finnemanite (Pb5As3O9Cl), oxygen 1s core state | HSE | core-level binding energy referenced to the VBM 527.39 eV
Sr2(SeO4)F2 (space group C2/c) | r²SCAN | strontium electric field gradient (Vzz) 1.81 ×10²¹ V/m² | asymmetry parameter η of the Sr EFG tensor 0.90 | unsigned quadrupole coupling constant (QCC) of Sr 13.4 MHz | highest zero-field quadrupole resonance frequency of the Sr nuclei 2.07 MHz | selenium electric field gradient (Vzz) 1.66 ×10²¹ V/m² | asymmetry parameter η of the Se EFG tensor 0.51
Ba2LaCu3O6 (space group P4/mmm) | r2SCAN+U | mean atoms-in-molecules (AIM) basin volume for Ba 23.9 Å³ | mean atoms-in-molecules (AIM) basin volume for La 17.0 Å³ | mean atoms-in-molecules (AIM) basin volume for Cu 14.0 Å³ | mean atoms-in-molecules (AIM) basin volume for O 12.7 Å³
Pd8Sb2S (space group C2/m, No. 12) | r²SCAN | mean net atomic charge of Pd from Bader analysis -0.11 e | mean net atomic charge of Sb from Bader analysis 0.62 e | mean net atomic charge of S from Bader analysis -0.40 e
Ti2AlC0.5N0.5 (space group P63/mmc, No. 194), substitutionally disordered alloy | r²SCAN | V/N 13 Å^3/atom
Pb4Bi2S7 (space group R-3m, No. 166) | r2SCAN+rVV10 | energy separation between the two highest valence bands 0.33 eV
AlAsSe4 (space group C2/c, No. 15) | r2SCAN+rVV10 | elastic tensor component C44 3.4 GPa | elastic tensor component C55 2.8 GPa | elastic tensor component C66 3.2 GPa | elastic tensor component C15 3.3 GPa | elastic tensor component C25 -0.2 GPa | elastic tensor component C35 -1.9 GPa
Ti4VBi2 (space group I4/mcm) | r2SCAN+DMFT at 600 K with a fixed double counting, paramagnetic | band gap of the paramagnetic state from DMFT 0.0 eV | DMFT mass renormalization 1.20 | DMFT Sommerfeld coefficient Cel/T per formula unit 15.2 mJ/(mol K²) | largest instantaneous local magnetic moment along one axis from DMFT 1.82 μ_B | maximum single-axis long-lived local moment of the paramagnetic phase from DMFT 0.13 μ_B
Sc2Pt4AlGe (space group Amm2, No. 38), Ni dopant on a Pt site (next to 1 Al, 2 Ge, 4 Pt and 4 Sc), site fraction 1/12 | r2SCAN+rVV10 | density of states within about 0.4 eV of the Fermi energy 0.303 states/eV per atom
Ta9VO25 (space group I-4, No. 82) | HSE | V/N 14 Å^3/atom
V6Mn5Ni (space group Immm, No. 71) | r2SCAN + spin-orbit coupling | spin-only magnetisation 0.08 T
amorphous Hf2Si2O5N2, P on Si's site, mean over sites | HSE (remark: this method missed its lab check in oxides; a learned potential made the glass) | Et − EV, vertical transition -1 → 0 0.25 eV | -1 → 0 charge transition level below the conduction band bottom, atoms fixed in the relaxed structure of charge state -1 4.17 eV
FeSnF6 (space group C2/m) | r2SCAN+U | number of electrons in occupied 3d states per Fe atom 6.1 | occupied Fe 3d band center relative to the valence band maximum -3.33 eV | number of electrons in occupied 5s states per Sn atom 0.5 | occupied Sn 5s band center relative to the valence band maximum -9.50 eV | number of electrons in occupied 5p states per Sn atom 0.6 | occupied Sn 5p band center relative to the valence band maximum -6.86 eV
NH4Cu2F5·NH3 (space group Cc), (010) surface | r2SCAN+rVV10 | surface ionization potential 6.4 eV
Zn2MnPd2O8 (space group C2/m, No. 12) | r²SCAN | shear modulus of elasticity 31.8 GPa | E-modulus 89.1 GPa | Poisson's ratio (μ) 0.40 | theoretical density 6.18 g cm⁻³ | K 148 GPa | universal anisotropy 48
HoCoSi2 (space group Cmcm, No. 63) | r²SCAN | r.m.s. amplitude of vibration of silicon parallel to the a axis at 298 K 0.088 Å | r.m.s. amplitude of vibration of silicon parallel to the b axis at 298 K 0.072 Å | rms displacement of Si along c at 298 K 0.077 Å
ScAlF6 (space group R-3, No. 148) | HSE | computed minimum direct band gap 9.41 eV | computed Eg^SOC 9.39 eV
Cs2Ag2SeS (space group P21/m, No. 11) | r2SCAN+rVV10 | V/N 40 Å^3/atom
Rb2AgVSe4 (space group Fddd, No. 70), (100) surface, 4.4 Å slab | HSE | computed electronic band gap 1.3 eV
HgCdS2 (space group Pna21), electrons | r2SCAN + spin-orbit coupling (remark: The undoped crystal's own electrons and holes change the coefficient by 10 μV/K or more up to 10¹⁸ per cm³ at 900 K, and the second set's often at heavier doping and lower temperature too. Those values hang on the gap, and on giving electrons and holes the same relaxation time. r2SCAN usually makes a gap too narrow. HSE06 gives these bands a gap of 1.33 eV) | thermopower at 300 K for a doping level of 1e+18 cm⁻³ -201 μV/K | thermopower at 300 K for a doping level of 1e+19 cm⁻³ -67 μV/K
Ge2Cu3ZnO6 (space group P4mm, No. 99) | r2SCAN+rVV10 | theoretical density 5.246 g cm⁻³ | average distance from each atom to its closest neighbor 1.950 Å | a 3.767 Å | lattice parameter c 11.09 Å | average Cu-site bond length (4 nearest neighbors) 1.914 Å
TbPdTl (space group P-62m, No. 189) | r²SCAN | mean net atomic charge of Tb from Bader analysis 1.58 e | mean net atomic charge of Pd from Bader analysis -1.08 e | mean net atomic charge of Tl from Bader analysis -0.49 e
Mg30ZnVO32 (space group P4/mmm, No. 123) | r2SCAN+U shifted to the HSE06 gap | long-wavelength index of refraction 1.72 | electronic dielectric constant 2.95 | index of refraction at 589 nm 1.74 | static electronic birefringence 0.000 | refractive-index anisotropy at 589 nm 0.000 | Abbe number 61
potassium aurate(III) (space group Cmcm, No. 63) | r²SCAN | dE_g/dP -7.9 meV/GPa | computed volume deformation potential of the band gap aV 0.16 eV | computed hydrostatic deformation potential of the lowest direct gap (dE/d ln V) 0.09 eV | K 19.7 GPa
Ca2Pt2Cu (space group Immm, No. 71) | anisotropic Eliashberg theory in r2SCAN | Tc within anisotropic Migdal-Eliashberg theory at the r2SCAN level 0.0 K
Cs5CuO2Te (space group P4/mmm, No. 123), Cd dopant on a Cu site, site fraction 1/4 | r2SCAN+D3(BJ)-ATM (remark: doubtful: the moment doesn't fit the electron count, so bands are partly filled on this k-mesh) | net spin magnetic moment per cell 0.754 μ_B | maximum spin magnetic moment on a single atom 0.011 μ_B
Hf5Sb4 (space group P63/mcm) | r²SCAN | ρλ figure of merit 18.0 10⁻¹⁶ Ω m² | resistivity–mean free path product along the most favorable axis 12.3 10⁻¹⁶ Ω m² | product of bulk resistivity and mean free path along the least favourable axis 23.6 10⁻¹⁶ Ω m² | transport spin polarisation Pt (negative for minority spin) 0.00 %
RbMg2TlBi2 (space group P4mm, No. 99) | r2SCAN+rVV10 | energy separation between the two highest valence bands 0.38 eV
Ni2Si3 (space group P63/mmc) | r²SCAN | number of electrons in occupied 3d states per Ni atom 8.9 | mean energy of the filled nickel 3d states measured from the Fermi level -3.08 eV | number of electrons in occupied 3p states per Si atom 2.8 | mean energy of the filled silicon 3p states measured from the Fermi level -4.62 eV
Hf2Pd2Cu2InAl (space group P-4m2, No. 115) | r²SCAN | aluminum electric field gradient (Vzz) 0.26 ×10²¹ V/m² | asymmetry parameter η of the Al EFG tensor 0.00 | unsigned quadrupole coupling constant (QCC) of Al 0.906 MHz | highest zero-field quadrupole resonance frequency of the Al nuclei 0.272 MHz
WMo4 (space group I4/m, No. 87) | r²SCAN | V/N 16 Å^3/atom
Pd6SbTe2 (space group I4mm, No. 107) | r²SCAN | absorption cross section per unit volume of a small sphere in water from 400 to 700 nm 25 μm²/μm³ | absorption cross section per unit volume of a small sphere in water from 700 to 1350 nm 5.2 μm²/μm³